Calculated properties

At the r²SCANh level, GaAs$_3$O$_6$ (space group Cmc2$_1$, #36) shows a volume of the conventional unit cell of 620.8 Å³ and a number of formula units Z of 4.

At the r²SCAN+rVV10 level, Ba$_2$LaAcO$_4$Br$_2$ (space group Amm2, #38) shows a volume of the conventional unit cell (20 atoms) of 483.1 Å³ and a volume per atom of 24.15 Å³.

According to BLYP, K3Cu3Th2S7 (space group Cmcm) has a volume of the conventional unit cell (60 atoms) of 1548 Å³.

At the HSE06 hybrid DFT level, CdAl$_4$P$_4$Se (space group R3m, #160) shows a volume of the conventional unit cell (hexagonal axes, Z = 3) of 654.7 Å³ and a volume per atom of 21.82 Å³.

At the r²SCANh level, tetragonal CsAuBr3 perovskite shows a volume of the conventional unit cell (20 atoms) of 705.0 Å³.

According to DFT-LDA, Na$_3$LiTe$_2$ (space group P$\bar{4}$m2, #115) has a volume of the conventional unit cell of 168.2 Å³ and a number of formula units Z of 1.

According to r²SCAN+rVV10, Ba2(C2O4)F2 (space group C2/m) has a volume of the conventional unit cell of 323.6 Å³ and a number of formula units Z of 2.

According to r2SCAN meta-GGA, Sc2CF2 (space group R-3m) has a volume of the conventional unit cell (hexagonal axes, Z = 3) of 202.3 Å³.